Simulation summary

Compound; Symmetry; Theory; Remark; Result
Sr₂BeO₃; Cmce; r2SCAN meta-GGA; -; "m_e*[010] 0.45 m_0; electron effective mass along [001] 0.61 m_0; conduction-band effective mass along a 1.4 m_0"
NaGe₃SbTe₅; R3m; r2SCAN+rVV10; -; "effective mass of holes in the a–b plane 0.37 m_0; m*_h,∥c 0.74 m_0"
ordered TlBa₀.₅Ca₀.₅I₃; R3; r2SCAN+rVV10; -; "mean atoms-in-molecules (AIM) basin volume for Tl 34.7 Å³; mean atoms-in-molecules (AIM) basin volume for Ba 29.6 Å³; mean atoms-in-molecules (AIM) basin volume for Ca 14.8 Å³; mean atoms-in-molecules (AIM) basin volume for I 55.8 Å³"
α-SrTa₂O₆; -; r2SCAN shifted to the HSE06 gap; -; "long-wavelength refractive index 2.05; electronic dielectric constant 4.22; index of refraction at 589 nm 2.10; static electronic birefringence 0.091; 589 nm birefringence 0.108; V-number 31"
Al₀.₉₃₇₅Ga₀.₀₆₂₅N–Al₀.₂₅Ga₀.₇₅N heterointerface (substrate: GaN(0001)); -; HSE06 + SOC; this method failed a lab check: barrier for holes; hole barrier from Al₀.₉₃₇₅Ga₀.₀₆₂₅N into Al₀.₂₅Ga₀.₇₅N -0.293 eV
La₂FeAgN; P4/mmm; r2SCAN meta-GGA; -; Fermi-level density of states 0.67 per eV per atom
La₂Ni₄RhSb₃; P4̄m2; r2SCAN meta-GGA; -; "L* value 73; CIE 1976 a* coordinate -1; b* coordinate in CIELAB colour space 1; chroma (C*_ab) 2"
TaTe₄; P4/mcc; r2SCAN+rVV10; -; "spectral width of the indefinite-permittivity range 0.02 eV; interband ε_2 averaged over 800–2500 nm 12"
Y3ZnC; Pm-3m; r2SCAN meta-GGA; -; "L* value 73; CIE 1976 a* coordinate -1; b* coordinate in CIELAB colour space -9; chroma (C*_ab) 9"
Zr₂Cu₂P₃; C2/m; r2SCAN meta-GGA; -; "N_4d(E_F) of Zr in states/(eV·Zr atom) 0.75; N_3d(E_F) of Cu in states/(eV·Cu atom) 0.11; N_3p(E_F) of P in states/(eV·P atom) 0.15"
Ba₂NbO₄; I4/mmm; r2SCAN meta-GGA; -; bulk modulus B 122 GPa
BiSnF5; Cm; r2SCAN shifted to the HSE06 gap + SOC; -; "long-wavelength refractive index 1.85; electronic dielectric constant 3.44; index of refraction at 589 nm 1.90; static electronic birefringence 0.068; 589 nm birefringence 0.073; V-number 23"